## (101)-oriented MoCr4 surface (No. 87), 10.6 Å film
LDA results
work function: 4.17 eV

## Y11Ge10 (I4/mmm), (112) surface
r²SCAN results
work function: 3.48 eV